Computed values

Q: What does r2SCAN+U+rVV10 give for NiRe2O8 (C2/m)?
A: The S_vib(50 K) is 32 J/(mol K), the S_vib(100 K) is 85 J/(mol K), the S_vib(200 K) is 179 J/(mol K), the S_vib(298 K) is 252 J/(mol K), the S_vib(600 K) is 409 J/(mol K) and the S_vib(1000 K) is 539 J/(mol K).

Q: What does r2SCAN give for Ag2Zn(CO3)2 (R-3)?
A: The S_vib(50 K) is 33 J/(mol K), the S_vib(100 K) is 91 J/(mol K), the S_vib(200 K) is 186 J/(mol K), the S_vib(298 K) is 254 J/(mol K), the S_vib(600 K) is 403 J/(mol K) and the S_vib(1000 K) is 528 J/(mol K).

Task: estimate the r2SCAN result for ZrAs2O7 (C2/c).
Answer: S_vib(50 K) 15 J/(mol K), S_vib(100 K) 52 J/(mol K), S_vib(200 K) 129 J/(mol K), S_vib(298 K) 193 J/(mol K), S_vib(600 K) 335 J/(mol K) and S_vib(1000 K) 454 J/(mol K)

Task: estimate the r2SCAN result for Li4Ta3NbO12 (R3).
Answer: S_vib(50 K) 16 J/(mol K), S_vib(100 K) 74 J/(mol K), S_vib(200 K) 222 J/(mol K), S_vib(298 K) 356 J/(mol K), S_vib(600 K) 654 J/(mol K) and S_vib(1000 K) 896 J/(mol K)

Q: What does r2SCAN give for Ba5Ho8Zn4O21 (I4/m)?
A: The S_vib(50 K) is 80 J/(mol K), the S_vib(100 K) is 274 J/(mol K), the S_vib(200 K) is 650 J/(mol K), the S_vib(298 K) is 950 J/(mol K), the S_vib(600 K) is 1550 J/(mol K) and the S_vib(1000 K) is 2022 J/(mol K).

Task: estimate the r2SCAN result for half-Heusler HfCoAs.
Answer: S_vib(50 K) 5.7 J/(mol K), S_vib(100 K) 24.9 J/(mol K), S_vib(200 K) 62.4 J/(mol K), S_vib(298 K) 89.1 J/(mol K), S_vib(600 K) 139.2 J/(mol K) and S_vib(1000 K) 177.0 J/(mol K)

Q: What does r2SCAN+rVV10 give for CuTeSeCl (P21/c)?
A: The S_vib(50 K) is 26.0 J/(mol K), the S_vib(100 K) is 65.2 J/(mol K), the S_vib(200 K) is 122.4 J/(mol K), the S_vib(298 K) is 159.6 J/(mol K), the S_vib(600 K) is 228.0 J/(mol K) and the S_vib(1000 K) is 278.4 J/(mol K).

Task: estimate the r2SCAN+U result for CoCrF6 (P-1).
Answer: S_vib(50 K) 8.0 J/(mol K), S_vib(100 K) 36.8 J/(mol K), S_vib(200 K) 106.4 J/(mol K), S_vib(298 K) 165.6 J/(mol K), S_vib(600 K) 289.6 J/(mol K) and S_vib(1000 K) 388.0 J/(mol K)

Q: What does r2SCAN give for CsZn4As3 (P4/mmm)?
A: The S_vib(50 K) is 60.0 J/(mol K), the S_vib(100 K) is 146.4 J/(mol K), the S_vib(200 K) is 264.8 J/(mol K), the S_vib(298 K) is 340.0 J/(mol K), the S_vib(600 K) is 477.6 J/(mol K) and the S_vib(1000 K) is 578.4 J/(mol K).

Q: What does r2SCAN+rVV10 give for CuAu-ordered In0.5Al0.5As (P-4m2)?
A: The S_vib(50 K) is 8.2 J/(mol K), the S_vib(100 K) is 22.6 J/(mol K), the S_vib(200 K) is 47.2 J/(mol K), the S_vib(298 K) is 64.8 J/(mol K), the S_vib(600 K) is 98.0 J/(mol K) and the S_vib(1000 K) is 123.2 J/(mol K).

Q: What does r2SCAN give for La2MnCuAs2O2 (P-4m2)?
A: The S_vib(50 K) is 30.4 J/(mol K), the S_vib(100 K) is 88.8 J/(mol K), the S_vib(200 K) is 188.0 J/(mol K), the S_vib(298 K) is 257.6 J/(mol K), the S_vib(600 K) is 389.6 J/(mol K) and the S_vib(1000 K) is 490.4 J/(mol K).

Q: What does r2SCAN+rVV10 give for Na2HPO3·5H2O (Pmn21)?
A: The S_vib(50 K) is 24 J/(mol K), the S_vib(100 K) is 86 J/(mol K), the S_vib(200 K) is 209 J/(mol K), the S_vib(298 K) is 308 J/(mol K), the S_vib(600 K) is 541 J/(mol K) and the S_vib(1000 K) is 750 J/(mol K).

Task: estimate the r2SCAN result for CuHg2InS4 (Pmn21).
Answer: S_vib(50 K) 64.0 J/(mol K), S_vib(100 K) 132.0 J/(mol K), S_vib(200 K) 236.0 J/(mol K), S_vib(298 K) 308.0 J/(mol K), S_vib(600 K) 442.4 J/(mol K) and S_vib(1000 K) 543.2 J/(mol K)

Q: What does r2SCAN+U give for Ti4O7 (P1)?
A: The S_vib(50 K) is 6 J/(mol K), the S_vib(100 K) is 30 J/(mol K), the S_vib(200 K) is 106 J/(mol K), the S_vib(298 K) is 178 J/(mol K), the S_vib(600 K) is 342 J/(mol K) and the S_vib(1000 K) is 475 J/(mol K).
Experiment gives Ti4O7 (P-1) a standard entropy of 47.5 cal/(mol K) (298.15 K, emf).

Q: What does r2SCAN+rVV10 give for MgCdTeSe (R3m)?
A: The S_vib(50 K) is 29.6 J/(mol K), the S_vib(100 K) is 67.6 J/(mol K), the S_vib(200 K) is 124.0 J/(mol K), the S_vib(298 K) is 161.2 J/(mol K), the S_vib(600 K) is 229.2 J/(mol K) and the S_vib(1000 K) is 279.6 J/(mol K).

Task: estimate the r2SCAN result for EuZrS3 (Pnma).
Answer: S_vib(50 K) 20.0 J/(mol K), S_vib(100 K) 58.0 J/(mol K), S_vib(200 K) 121.5 J/(mol K), S_vib(298 K) 166.0 J/(mol K), S_vib(600 K) 249.5 J/(mol K) and S_vib(1000 K) 312.5 J/(mol K)

Q: What does r2SCAN give for Ca2Ga2O5 (Ima2)?
A: The S_vib(50 K) is 8.1 J/(mol K), the S_vib(100 K) is 39.6 J/(mol K), the S_vib(200 K) is 114.3 J/(mol K), the S_vib(298 K) is 178.2 J/(mol K), the S_vib(600 K) is 315.0 J/(mol K) and the S_vib(1000 K) is 425.7 J/(mol K).

Q: What does r2SCAN give for rhombohedral PrZnPO?
A: The S_vib(50 K) is 9.2 J/(mol K), the S_vib(100 K) is 33.2 J/(mol K), the S_vib(200 K) is 77.6 J/(mol K), the S_vib(298 K) is 110.8 J/(mol K), the S_vib(600 K) is 176.0 J/(mol K) and the S_vib(1000 K) is 226.0 J/(mol K).

Q: What does r2SCAN+rVV10 give for BiSbTe3 (P2/m)?
A: The S_vib(50 K) is 55.0 J/(mol K), the S_vib(100 K) is 121.0 J/(mol K), the S_vib(200 K) is 201.5 J/(mol K), the S_vib(298 K) is 250.0 J/(mol K), the S_vib(600 K) is 336.5 J/(mol K) and the S_vib(1000 K) is 400.0 J/(mol K).

Q: What does r2SCAN give for GeO2 (I-42d)?
A: The S_vib(50 K) is 6.0 J/(mol K), the S_vib(100 K) is 16.8 J/(mol K), the S_vib(200 K) is 39.0 J/(mol K), the S_vib(298 K) is 57.6 J/(mol K), the S_vib(600 K) is 99.6 J/(mol K) and the S_vib(1000 K) is 135.0 J/(mol K).
When GeO2 (α, tetragonal, P42/mnm) is measured, the standard entropy is 40 J/(mol K).

Task: estimate the r2SCAN+rVV10 result for SbSiTe3 (R-3).
Answer: S_vib(50 K) 42.0 J/(mol K), S_vib(100 K) 96.0 J/(mol K), S_vib(200 K) 167.0 J/(mol K), S_vib(298 K) 213.0 J/(mol K), S_vib(600 K) 297.5 J/(mol K) and S_vib(1000 K) 360.5 J/(mol K)

Q: What does r2SCAN give for EuGaSn (P63/mmc)?
A: The S_vib(50 K) is 22.2 J/(mol K), the S_vib(100 K) is 56.1 J/(mol K), the S_vib(200 K) is 101.7 J/(mol K), the S_vib(298 K) is 130.5 J/(mol K), the S_vib(600 K) is 182.1 J/(mol K) and the S_vib(1000 K) is 219.9 J/(mol K).

Task: estimate the r2SCAN+U+rVV10 result for CsW3Br3Cl4 (P-31c).
Answer: S_vib(50 K) 80 J/(mol K), S_vib(100 K) 175 J/(mol K), S_vib(200 K) 321 J/(mol K), S_vib(298 K) 421 J/(mol K), S_vib(600 K) 607 J/(mol K) and S_vib(1000 K) 746 J/(mol K)

Task: estimate the r2SCAN result for π-phase Mg3FeAl9Si5.
Answer: S_vib(50 K) 23 J/(mol K), S_vib(100 K) 108 J/(mol K), S_vib(200 K) 302 J/(mol K), S_vib(298 K) 452 J/(mol K), S_vib(600 K) 745 J/(mol K) and S_vib(1000 K) 970 J/(mol K)

Task: estimate the r2SCAN result for MgZnS2 (I-42d).
Answer: S_vib(50 K) 9.6 J/(mol K), S_vib(100 K) 32.0 J/(mol K), S_vib(200 K) 75.6 J/(mol K), S_vib(298 K) 109.2 J/(mol K), S_vib(600 K) 174.4 J/(mol K) and S_vib(1000 K) 224.4 J/(mol K)

Task: estimate the r2SCAN result for NiCu2Zn (P4/mmm).
Answer: S_vib(50 K) 7.6 J/(mol K), S_vib(100 K) 35.2 J/(mol K), S_vib(200 K) 87.2 J/(mol K), S_vib(298 K) 123.2 J/(mol K), S_vib(600 K) 190.4 J/(mol K) and S_vib(1000 K) 240.8 J/(mol K)

Q: What does r2SCAN give for AgMgRhF6 (P-31c)?
A: The S_vib(50 K) is 25.2 J/(mol K), the S_vib(100 K) is 70.2 J/(mol K), the S_vib(200 K) is 155.7 J/(mol K), the S_vib(298 K) is 225.0 J/(mol K), the S_vib(600 K) is 366.3 J/(mol K) and the S_vib(1000 K) is 477.9 J/(mol K).

Q: What does r2SCAN give for Sc2(SeO3)2(SeO4) (P21/c)?
A: The S_vib(50 K) is 27 J/(mol K), the S_vib(100 K) is 88 J/(mol K), the S_vib(200 K) is 208 J/(mol K), the S_vib(298 K) is 308 J/(mol K), the S_vib(600 K) is 525 J/(mol K) and the S_vib(1000 K) is 705 J/(mol K).

Q: What does r2SCAN give for Na4Ga3Si3O12Cl (P-43n)?
A: The S_vib(50 K) is 37 J/(mol K), the S_vib(100 K) is 126 J/(mol K), the S_vib(200 K) is 308 J/(mol K), the S_vib(298 K) is 455 J/(mol K), the S_vib(600 K) is 782 J/(mol K) and the S_vib(1000 K) is 1056 J/(mol K).

Task: estimate the r2SCAN+U result for NiGa2TeO6 (C2/c).
Answer: S_vib(50 K) 12 J/(mol K), S_vib(100 K) 47 J/(mol K), S_vib(200 K) 127 J/(mol K), S_vib(298 K) 195 J/(mol K), S_vib(600 K) 345 J/(mol K) and S_vib(1000 K) 466 J/(mol K)

Q: What does r2SCAN give for Na2TiSi4O11·2H2O (P4212)?
A: The S_vib(50 K) is 34 J/(mol K), the S_vib(100 K) is 106 J/(mol K), the S_vib(200 K) is 257 J/(mol K), the S_vib(298 K) is 389 J/(mol K), the S_vib(600 K) is 689 J/(mol K) and the S_vib(1000 K) is 950 J/(mol K).

Q: What does r2SCAN give for Zr2O(AsO4)2 (Cmce)?
A: The S_vib(50 K) is 14 J/(mol K), the S_vib(100 K) is 62 J/(mol K), the S_vib(200 K) is 165 J/(mol K), the S_vib(298 K) is 250 J/(mol K), the S_vib(600 K) is 437 J/(mol K) and the S_vib(1000 K) is 593 J/(mol K).